[PBEsol] VWSi2 in Pm: unit cell volume = 378.0 Å³, number of formula units Z = 7
[PET-OMat-S+D3(BJ) (machine-learned potential)] Ba2TcH7 in Cm: volume of the unit cell = 277.8 Å³, number of formula units Z = 2, volume per atom = 13.89 Å³
[LDA] vacancy-ordered double perovskite caesium hexachloroplatinate in Fm-3m: volume of the conventional unit cell = 955.2 Å³, number of formula units Z = 4
[r2SCAN0] ordered Rb0.2Li0.8F in P4/nmm: cell volume = 207.2 Å³, number of atoms in the cell = 20
[PBEsol] aluminium niobate in P-4m2: cell volume V = 58.43 Å³, number of formula units Z = 1, volume per atom = 9.739 Å³
[AM05] chalcopyrite silver aluminum disulfide: unit cell volume = 333.8 Å³, number of atoms in the cell = 16
[PBEsol] BiP6 in C2/m: unit cell volume = 257.3 Å³, number of atoms in the cell = 14
[PBEsol] ScNiAl in P63/mmc: cell volume V = 93.23 Å³, number of atoms in the cell = 6
[MACE-MPA-0 (machine-learned potential)] SnHgSeTe in I-4m2: conventional cell volume = 455.6 Å³, number of formula units Z = 4
[r2SCAN] Cu2Cd3O4Cl2 in I4/mmm: cell volume V (22 atoms) = 305.1 Å³
[PET-MAD-S 1.6 (machine-learned potential)] Hf6Se5S in P-62m: cell volume = 226.1 Å³, number of formula units Z = 1
[r2SCAN] Ti4BeN2 in Cmcm: cell volume = 324.2 Å³, number of atoms in the cell = 28
[PBEsol] Ca2Y2CAs2 in P-6m2: unit cell volume (Z = 1) = 176.0 Å³
[PET-OMat-S (machine-learned potential)] In3GaSbAs3 in Amm2: unit cell volume (16 atoms) = 475.9 Å³
[r2SCAN+rVV10] Cs2Sn2Se2S3 in C2/c: volume of the unit cell = 1122 Å³, number of atoms in the cell = 36
[rVV10] HfWSe4 in C2/m: conventional cell volume = 279.4 Å³, number of atoms in the cell = 12